r²SCAN+D3(BJ) predicts that TeAsI [C2/m] has a unit-cell volume (Z = 4) of 383.4 Å³.
PBEsol predicts that MoHfSr2O6 [Fm-3m] has a unit-cell volume of 521.1 Å³ and a number of formula units Z of 4.
MACE-MPA-0 (machine-learned potential) gives Bi2In2Au5Co [P3m1] a unit-cell volume of 223.7 Å³ and a number of atoms in the cell of 10.
r2SCAN predicts that Lu4B3C4 [C2/m] has a unit-cell volume of 275.7 Å³ and a number of atoms in the cell of 22.